* AlB2N3 (space group I-4m2), ε_biax = +1.6% in the (001) plane: GW (G₀W₀@PBE) theoretical smallest direct gap 4.983 eV
* ZnO (space group F-43m): HSE06@PBE theoretical smallest direct gap 2.459 eV [observed: band gap 3.27 eV (zinc blende)]
* half-Heusler ScNiSb, biaxially strained by +2.25% in the (001) plane, cell otherwise fixed: SCAN theoretical smallest direct gap 1.324 eV
* cubic SnTiO3 (space group Pm-3m): hybrid DFT (HSE06) theoretical smallest direct gap 2.046 eV
* antifluorite K2S: GLLB-SC theoretical smallest direct gap 6.265 eV
* rocksalt MgS: GW (G₀W₀@PBE) theoretical smallest direct gap 5.281 eV
* Ga4TeSeS2, two-dimensional crystal: B3LYP+D3(BJ)-ATM theoretical smallest direct gap 2.574 eV
* Sr4ZrSn3O12 (space group Pmmm), at 2 GPa: DFT (r2SCAN) theoretical smallest direct gap 3.153 eV